Computed values

Task: estimate the r2SCAN+rVV10 result for Na$_{4}$P$_{2}$S$_{7}$ (C2, no. 5).
Answer: unit cell volume (26 atoms) 645.1 Å³ and volume per atom 24.81 Å³

Q: What does DFT-r2SCAN give for CuO (P4$_{2}$/mmc, no. 131)?
A: The unit cell volume is 43.36 Å³ and the number of formula units Z is 2.

Task: estimate the rVV10 result for MnP-type NiSi (Pnma).
Answer: unit cell volume 99.68 Å³, number of formula units Z 4 and volume per atom 12.46 Å³

Q: What does DFT (LDA) give for In6P2AsSb3 (P3m1)?
A: The unit cell volume is 350.8 Å³, the number of atoms in the cell is 12 and the volume per atom is 29.23 Å³.

Task: estimate the HSE12 result for RhRuMnGe (F$\bar{4}$3m, no. 216).
Answer: unit cell volume (16 atoms) 217.0 Å³

Q: What does DFT-r2SCAN give for Co$_{2}$GeSi (P2$_{1}$, no. 4)?
A: The unit cell volume is 90.03 Å³ and the number of formula units Z is 2.

Task: estimate the r2SCAN+D4 result for Nb$_{3}$Br$_{8}$ (P3m1, no. 156).
Answer: unit cell volume 293.7 Å³ and number of formula units Z 1

Q: What does r2SCAN+SOC give for ZnNb$_{2}$ (P4/nmm, no. 129)?
A: The unit cell volume is 102.1 Å³ and the number of atoms in the cell is 6.

Q: What does PET-MAD-S 1.6 (machine-learned potential) give for CaAl2Si2-type Mg$_{2}$BaAs$_{2}$?
A: The unit cell volume (Z = 1) is 135.5 Å³ and the volume per atom is 27.09 Å³.

Q: What does DFT-PBEsol give for Zr$_{3}$GeAs (Cmcm, no. 63)?
A: The unit cell volume is 410.4 Å³ and the number of atoms in the cell is 20.

Task: estimate the DFT-HSE06 result for Zn$_{3}$Au$_{2}$Y (P6/mmm, no. 191).
Answer: unit cell volume 109.1 Å³, number of atoms in the cell 6 and volume per atom 18.19 Å³

Q: What does PBE+D3(BJ) give for ScB3N4 (Imm2)?
A: The unit cell volume is 166.4 Å³ and the number of atoms in the cell is 16.

Q: What does PET-OMAD-S+D3(BJ) (machine-learned potential) give for Bi$_{4}$Se$_{7}$S (Cm, no. 8)?
A: The unit cell volume is 589.2 Å³ and the number of formula units Z is 2.

Task: estimate the PBEsol0 result for Ba$_{4}$N$_{2}$FCl (R$\bar{3}$m, no. 166).
Answer: unit cell volume (hexagonal axes) 584.4 Å³ and number of atoms in the cell 24

Q: What does DFT-r2SCAN give for AgNi$_{5}$ (P4/mmm, no. 123)?
A: The unit cell volume (6 atoms) is 70.01 Å³ and the volume per atom is 11.67 Å³.

Task: estimate the DFT-r2SCAN result for YAgO2 (Pnma).
Answer: unit cell volume 235.5 Å³ and number of atoms in the cell 16

Task: estimate the DFT-r2SCAN result for PbSr$_{2}$O$_{4}$ (I4/mmm, no. 139).
Answer: unit cell volume (14 atoms) 228.3 Å³

Q: What does DFT-PBE give for GaN (R$\bar{3}$m, no. 166)?
A: The unit cell volume (hexagonal axes) is 150.4 Å³, the number of atoms in the cell is 12 and the volume per atom is 12.53 Å³.

Task: estimate the HISS result for Al$_{3}$CdN (Pm$\bar{3}$m, no. 221).
Answer: unit cell volume 69.35 Å³, number of atoms in the cell 5 and volume per atom 13.87 Å³

Task: estimate the DFT (LDA) result for LiNaO$_{2}$ (P6$_{3}$/mmc, no. 194).
Answer: unit cell volume 76.49 Å³, number of formula units Z 2 and volume per atom 9.561 Å³

Q: What does DFT-r2SCAN give for ZnPt$_{3}$Ba$_{2}$ (Pmm2, no. 25)?
A: The unit cell volume is 156.3 Å³ and the number of formula units Z is 1.

Task: estimate the DFT-PBEsol result for Zn2SnSiO6 (R3).
Answer: unit cell volume (hexagonal axes) 305.6 Å³ and number of formula units Z 3

Q: What does DFT-r2SCAN give for Cu$_{4}$I$_{3}$Cl (P$\bar{4}$3m, no. 215)?
A: The unit cell volume is 201.6 Å³ and the number of formula units Z is 1.

Q: What does DFT (LDA) give for MnNiS4 (C2/m)?
A: The unit cell volume (Z = 2) is 179.4 Å³.